Q: What does r2SCAN give for Ca<sub>3</sub>Cu<sub>7</sub>MgZn (R3m)?
A: The average volume per atom is 16.8 Å3/atom.

Q: What does r2SCAN give for the point defect V<sub>Bi</sub> (q = 0) in Lu<sub>2</sub>BiO<sub>2</sub> (I4/mmm) (under bismuth-rich conditions)?
A: The formation energy is 1.08 eV.

Task: estimate the r2SCAN result for Tb<sub>4</sub>PdGa<sub>12</sub> (Im-3m).
Answer: elastic stiffness C11 164 GPa, elastic stiffness C12 48.7 GPa and elastic stiffness C44 61.5 GPa

Q: What does HSE06 give for Pb<sub>2</sub>In(PO<sub>4</sub>)(P<sub>2</sub>O<sub>7</sub>) (P2<sub>1</sub>/c)?
A: The calculated band gap is 5.74 eV.

Task: estimate the r2SCAN result for HfNiGa (P-62m).
Answer: unscreened Drude plasma energy 3.05 eV, lowest principal unscreened plasma frequency 0.80 eV, lowest plasmon energy ħω_pl 17.01 eV, solar-weighted absorptance of an optically thick sample 45 %, T<sub>vis</sub> of a 10 nm film 16 % and spectral width of the indefinite-permittivity range 0.46 eV

Q: What does r2SCAN give for AuBe (P213)?
A: The unscreened Drude plasma energy is 5.29 eV, the lowest plasmon energy ħω_pl is 15.59 eV, the −Re(ε)/Im(ε) at a wavelength of 633 nm is 0.77, the solar-weighted absorptance of an optically thick sample is 34 %, the T<sub>vis</sub> of a 10 nm film is 30 % and the average imaginary part of the interband relative permittivity (800–2500 nm) is 41.

Q: What does r2SCAN with HSE06 band edges give for crystalline Ti<sub>3</sub>NbC<sub>4</sub>/a-ZrO<sub>2</sub>, with 2 interfacial O atoms per nm² (remark: a learned potential made the glass; doubtful)?
A: The hole barrier height is 4.233 eV.

Task: estimate the HSE06 result for Si on Zr's site next to Ta on Zr's site in monoclinic ZrO2 (P21/c).
Answer: magnetic moment (q = +2) 1 μ_B, magnetic moment (q = +1) 0 μ_B and magnetic moment (q = -1) 0 μ_B

Q: What does r2SCAN+rVV10 give for vanadium at the Cr position in CrPO<sub>5</sub> (Cc) (1 out of 4)?
A: The total magnetic moment per cell is 3 μ_B and the maximum local spin moment is 0.846 μ_B.

Q: What does r2SCAN+rVV10 give for TlPaOBr<sub>4</sub> (C2/m)?
A: The m<sub>e</sub>* is 20.00 m_e.

Task: estimate the HSE06 result for a (0 2 1)-oriented surface of mullite-type Bi<sub>2</sub>Al<sub>4</sub>O<sub>9</sub> (O termination above AlO, from the bulk band edges).
Answer: E<sub>vac</sub> − E<sub>VBM</sub> 7.02 eV

Q: What does r2SCAN+rVV10, with independent particles give for Au<sub>3</sub>InBi<sub>2</sub> (Cmcm)?
A: The extinction coefficient κ of the film at a wavelength of 193 nm is 1.76 and the n (film, λ = 193 nm) is 0.97.

Task: estimate the r2SCAN+rVV10 with HSE06 band edges result for Co<sub>2</sub>AlSi<sub>2</sub>(11-20) on a lead zirconate (100) substrate (remark: this method failed a lab check: a barrier's change between two metals on one substrate).
Answer: electron barrier height 1.76 eV and hole barrier height 1.78 eV

Q: What does HSE06 give for K<sub>2</sub>MoO<sub>4</sub> (C2/m)?
A: The calculated minimum direct band gap is 6.02 eV.

Q: What does r2SCAN give for a neutral Mg vacancy in MgZr3C2 (P63/mmc) (36-atom cell)?
A: The DOS within ~0.4 eV of E<sub>F</sub> is 0.496 states/eV per atom.

Q: What does HSE06+SOC give for n-type carriers in L11 AgSbTe<sub>2</sub>?
A: The maximum PF/τ at 300 K is 11 ×10¹⁰ W/(m K² s), the maximum PF/τ at 600 K is 44 ×10¹⁰ W/(m K² s) and the maximum PF/τ at 900 K is 81 ×10¹⁰ W/(m K² s).

Task: estimate the SevenNet-l3i5 (machine-learned potential) result for Ba<sub>2</sub>LuRuO<sub>6</sub> (P4/mmm) (remark: without LO-TO splitting).
Answer: top zone-centre optical mode 607 cm-1

Task: estimate the r2SCAN+SOC result for Cu<sub>4</sub>MnS<sub>4</sub> (I-42m).
Answer: orbital moment μ<sub>L</sub> of S for spins parallel to the c axis -0.003 μ_B and orbital magnetic moment of sulfur with spins along the a axis -0.003 μ_B

Task: estimate the r2SCAN result for NdAlO<sub>3</sub> perovskite (R-3c) (evaluated at temperature T = 300 K).
Answer: single-grain lattice thermal conductivity κ<sub>l</sub> (a axis, 100 nm grain) 5.4 W m-1 K-1, single-grain lattice thermal conductivity κ<sub>l</sub> (b axis, 100 nm grain) 5.4 W m-1 K-1 and lattice thermal conductivity along the c axis within a single 100 nm grain 7.8 W m-1 K-1

Q: What does HSE06+SOC give for ZrAs<sub>2</sub> (Pnma)?
A: The thermopower S (undoped, c direction, 300 K) is -11 uV/K, the thermopower S (undoped, c direction, 600 K) is -14 uV/K and the thermopower S (undoped, c direction, 900 K) is -12 uV/K.

Q: What does r2SCAN give for Ge2ON2 (Cmc21)?
A: The bulk modulus is 85 GPa.

Q: What does r2SCAN+U give for Mn2FeWO6 (P1)?
A: The m*<sub>DOS</sub> (electrons) is 5.0 m_e, the 300 K effective density of conduction-band states N<sub>C</sub> is 2.8e+20 per cm³, the energy separation to the next conduction band of the same spin is 0.08 eV, the effective mass (holes) is 34 m_e, the DOS effective mass m*<sub>DOS</sub> (holes) is 19 m_e and the effective density of states in the valence band at 300 K is 2.1e+21 per cm³.

Task: estimate the DD-RSH-CAM result for the point defect Te<sub>As</sub> in FeSi<sub>4</sub>As<sub>4</sub> (P1) (Wyckoff position 1a (0.33, 0.23, 0.77)).
Answer: donor level (0/+) above E<sub>v</sub> 1.30 eV and donor ionization energy (0/+) 0.03 eV

Q: What does HSEsol+SOC give for Pt3Mg (Cmmm) (remark: without LO-TO splitting)?
A: The top zone-centre optical mode is 286 cm-1.